DFT results

Task: estimate the mBEEF result for Cs2Rb2OBr2 in No. 139.
Answer: effective mass of electrons 0.45 m₀

Task: estimate the r2SCAN+rVV10 result for C12H10Cl2N2 in No. 2.
Answer: Pugh ratio (K/G) 2.73, compressional wave velocity 3.43 km/s, S-wave velocity V_S 1.70 km/s, mean sound velocity v_m 1.91 km/s, θ_Debye 265 K and minimal lattice thermal conductivity (k_min) 0.83 W/m·K

Task: estimate the r2SCAN+rVV10 with HSE06 band edges result for a N-on-Te substitution (N_Te) in BiSb3Te6 in No. 8 (site 2a at 0.77 0 0.59, in the growth that favours it most).
Answer: E_form at the VBM (q = 0) 3.10 eV and E_form at the VBM (q = -1) 3.11 eV

Q: What does DFT-PBEsol give for BaPtSn2Si in I4mm?
A: The single-crystal elastic constant C33 is 124.0 GPa, the single-crystal elastic constant C44 is 46.89 GPa, the highest phonon frequency at q = 0 for the cell used in the calculation is 328.4 cm-1, the BaPtSn3–BaPtSi3 mixing energy (I4mm endmembers as reference) is 22.02 meV/atom, the ν_VRH is 0.274 and the longitudinal wave velocity of the polycrystalline aggregate is 3.982 km/s.

Task: estimate the DFT-PBEsol result for NbW2Al in No. 141.
Answer: average volume per atom 15.9 Å^3/atom

Q: What does DFT (r2SCAN) give for Bi(BF4)3 in P63/m?
A: The bulk modulus is 27 GPa.

Q: What does G0W0+BSE give for post-perovskite magnesium metagermanate?
A: The reflectance R at λ = 589 nm is 9.569 % and the n at 589 nm is 1.896.
In experiments on MgGeO3 (phase not stated), the refractive index is 1.741 (at 589 nm, least principal value).

Q: What does hybrid DFT (HSE06) give for a N-on-S substitution (N_S) in RbNaS in No. 129 (remark: further charges may be stable)?
A: The transition level ε(+1/0) measured from the VBM is 1.33 eV, the transition level ε(+1/0) measured down from the CBM is 2.13 eV, the transition level ε(0/−1) measured from the VBM is 2.97 eV and the transition level ε(0/−1) measured down from the CBM is 0.50 eV.

Q: What does r2SCAN + spin-orbit coupling give for Y4N2Se2S in No. 12?
A: The thermoelectric power of the undoped crystal at 900 K is -93 μV K⁻¹.

Task: estimate the DFT (r2SCAN) result for Zr4PN3 in No. 194.
Answer: Drude plasma frequency 2.84 eV, r.m.s. Fermi speed 4.76 ×10⁵ m/s, figure of merit ρ_0λ 31.0 ×10⁻¹⁶ Ω m², lowest free-carrier plasma energy 2.80 eV, maximum Drude plasma frequency 2.86 eV and ρ_0λ along the best axis 29.7 ×10⁻¹⁶ Ω m²

Q: What does r2SCAN with HSE06 band edges give for an interstitial H atom (H_i) in t-aluminium fluoride (in the growth that favours it most)?
A: The E_form at the VBM (q = +1) is -2.94 eV, the E_form at the VBM (q = 0) is 4.10 eV and the E_form at the VBM (q = -1) is 10.68 eV.

Q: What does DFT (r2SCAN) give for Gd2YTaO7 in Cmcm?
A: The electron mass parallel to the c-axis is 1.2 m₀, the m_e* along b is 3.1 m₀ and the electron mass parallel to the a-axis is 5.2 m₀.

Q: What does r2SCAN+rVV10 give for La4Zn3Bi8 in No. 121?
A: The average Bader volume per La atom is 24.2 Å³, the average Bader volume per Zn atom is 18.0 Å³ and the average Bader volume per Bi atom is 35.7 Å³.

Task: estimate the r2SCAN+rVV10 result for Sr3Pd2Sb4 in No. 12.
Answer: modulus of rigidity 27.2 GPa, tensile modulus 70.1 GPa, Poisson's ratio (μ) 0.29, crystallographic density D_x 6.26 g cm⁻³, bulk modulus −V(∂P/∂V) 49.4 GPa and Ranganathan–Ostoja-Starzewski anisotropy index 0.67

Q: What does DFT (r2SCAN) give for LaYMg2 in No. 123?
A: The abs. cross section per particle volume (small sphere in water, 400–700 nm) is 19 μm²/μm³ and the abs. cross section per particle volume (small sphere in water, 700–1350 nm) is 5.2 μm²/μm³.

Q: What does r2SCAN+rVV10 give for C32H24N2O14Rh2 in No. 2?
A: The energy above the ground-state hull is 377 meV/atom, the E_coh is 5.13 eV atom⁻¹ and the crystallographic density D_x is 1.82 g cm⁻³.

Q: What does DFT (r2SCAN) give for LaCoZnGa2 in P4/mmm?
A: The Drude plasma frequency is 1.45 eV, the r.m.s. Fermi speed is 3.11 ×10⁵ m/s, the figure of merit ρ_0λ is 83.7 ×10⁻¹⁶ Ω m², the lowest free-carrier plasma energy is 1.09 eV, the maximum Drude plasma frequency is 1.60 eV and the ρ_0λ along the best axis is 67.3 ×10⁻¹⁶ Ω m².

Task: estimate the r2SCAN+U result for Ba2CuO3 in No. 71.
Answer: calculated min. direct gap 1.54 eV

Q: What does r2SCAN+rVV10 give for a neutral Cd vacancy in CdZnSe2 in R3m (Cd-rich)?
A: The unrelaxed E_form is 3.80 eV.

Task: estimate the DFT (r2SCAN) result for Pt9AgZn2 in No. 123.
Answer: density of states at the Fermi energy including spin-orbit interaction 0.79 per eV per atom

Q: What does r2SCAN+U give for Sr3LaCo2Ta2O12 in Pm?
A: The m_h* (∥ a) is 3.0 m₀ and the m_h* (∥ b) is 3.1 m₀.

Task: estimate the DFT (r2SCAN) result for Pd3S4 in No. 227.
Answer: intensity reflection coefficient at 450 nm 40 %, intensity reflection coefficient at 550 nm 61 %, intensity reflection coefficient at 633 nm 62 % and intensity reflection coefficient at 650 nm 62 %

Task: estimate the hybrid DFT (HSE06) result for K3Na3MgBr8 in No. 166.
Answer: calculated band-gap energy 5.43 eV

Task: estimate the r2SCAN+rVV10 result for ordered Sn0.2Ge0.8Te in No. 71.
Answer: modulus of rigidity 35.7 GPa, tensile modulus 87.0 GPa, Poisson's ratio (μ) 0.22, crystallographic density D_x 6.37 g cm⁻³, bulk modulus −V(∂P/∂V) 51.4 GPa and Ranganathan–Ostoja-Starzewski anisotropy index 3.7

Task: estimate the hybrid DFT (HSE06) result for Ag2CdGeTe2Se2 in No. 5 (-1.5% biaxial strain in the (100) plane).
Answer: calculated band-gap energy 0.75 eV

Task: estimate the r2SCAN + spin-orbit coupling result for valence-band holes in CaIr2Ge2 in No. 139 (remark: The undoped crystal's own electrons and holes change the coefficient by 10 μV/K or more up to 10²¹ per cm³ at 300 K, up to 10²¹ at 600 K and up to 10²¹ at 900 K, and the second set's often at heavier doping and lower temperature too. Those values, of which some even have their sign reversed, hang on the overlap, and on giving electrons and holes the same relaxation time).
Answer: thermoelectric power at 900 K and a carrier density of 1e+18 cm⁻³ -2 μV K⁻¹, thermoelectric power at 900 K and a carrier density of 1e+19 cm⁻³ -2 μV K⁻¹, thermoelectric power at 900 K and a carrier density of 1e+20 cm⁻³ -2 μV K⁻¹ and thermoelectric power at 900 K and a carrier density of 1e+21 cm⁻³ -3 μV K⁻¹

Task: estimate the hybrid DFT (HSE06) result for Pb2ZrTiO6 in I4mm.
Answer: calculated min. direct gap 3.87 eV and calculated band-gap energy (incl. SOC) 3.12 eV

Task: estimate the DFT (r2SCAN) result for a LaFe2Al8(010) slab in No. 55 (Al-terminated, with LaAl, Al, Al, Al, Fe, Fe, Al and 3 Al beneath).
Answer: vertical relaxation of surface aluminum (negative towards the centre of the slab) -0.05 Å

Task: estimate the DFT (r2SCAN) result for Y3MnGaS7 in No. 173.
Answer: frequency-pressure slope of the highest phonon mode 6.5 cm-1/GPa, Gruneisen parameter of the highest phonon mode 1.05, min. Grüneisen γ (modes ≥ 50 cm-1) -0.3 and volumetric elastic modulus 62 GPa

Q: What does DFT (r2SCAN) give for CoIrCuSi in No. 216 (remark: metallic, and in good metals electrons carry most of the heat)?
A: The Pugh ratio (K/G) is 2.95, the compressional wave velocity is 5.27 km/s, the S-wave velocity V_S is 2.54 km/s, the mean sound velocity v_m is 2.86 km/s, the θ_Debye is 372 K and the minimal lattice thermal conductivity (k_min) is 1.1 W/m·K.

Task: estimate the DFT (r2SCAN) result for Hf2FePdSb2 in No. 122.
Answer: V_zz(Sb) -4.55 ×10²¹ V/m², antimony electric field gradient (EFG) asymmetry parameter 0.86, magnitude of the Sb quadrupole coupling constant 59.8 MHz and maximum antimony nuclear quadrupole resonance (NQR) frequency 16.2 MHz

Q: What does DFT (r2SCAN) give for YAgZn11 in No. 12?
A: The width of the hyperbolic region is 0.00 eV and the ⟨ε_2^inter⟩ (800–2500 nm) is 44.